Simulation summary

Cu5MgCo12O24 (copper magnesium cobalt oxide) (#119) by r²SCAN+U -> unit cell volume 777.8 Å³, number of formula units Z 2, volume per atom 9.260 Å³
BaNi4BeAs3 (barium nickel beryllium arsenide) (#63) by DFT-r2SCAN -> unit cell volume (36 atoms) 556.6 Å³
Rb2TlAsI6 (#225) by DFT-r2SCAN -> unit cell volume (Z = 4) 1826 Å³
cubic GaV4Se8 by PBE+U -> unit cell volume (52 atoms) 1149 Å³
CoNi2Cu4 intermetallic (#71) by DFT-PBEsol -> unit cell volume 152.5 Å³, number of formula units Z 2, volume per atom 10.89 Å³
ordered NiGe0.25Si0.75 (#38) by DFT (LDA) -> unit cell volume 181.4 Å³, number of atoms in the cell 16, volume per atom 11.33 Å³
MgCdSn2O6 (magnesium cadmium tin oxide) (#6) by HSEsol -> unit cell volume 137.9 Å³, number of formula units Z 1
Li2Cu3(SeO3)2(SeO4)2 (#15) by DFT-r2SCAN -> unit cell volume 1177 Å³, number of formula units Z 4, volume per atom 12.79 Å³
CaAu3Ga intermetallic (#107) by MACE-MPA-0 (machine-learned potential) -> unit cell volume (Z = 2) 216.3 Å³
IrNi intermetallic (#221) by DFT-HSE06 (remark: doubtful: a missing or small moment may come from starting with too little spin, or none) -> unit cell volume (2 atoms) 24.31 Å³
Co6Ni intermetallic (#148) by DFT-r2SCAN -> unit cell volume (hexagonal axes, 21 atoms) 225.3 Å³
Na3Sn2ClF6 (#167) by rev-vdW-DF2 -> unit cell volume (hexagonal axes) 1244 Å³, number of formula units Z 6
cubic BAs by PBEsol+D3(BJ) -> unit cell volume 106.4 Å³, number of formula units Z 4
EuCr2SiB5 (#44) by DFT-PBE -> unit cell volume 185.9 Å³, number of formula units Z 2
LuNi4Ge (lutetium nickel germanide) (#216) by r²SCAN+rVV10 -> unit cell volume 311.1 Å³, number of formula units Z 4
1T-LiTiS2 (P-3m1) by SevenNet-l3i5 (machine-learned potential) -> unit cell volume 64.03 Å³, number of formula units Z 1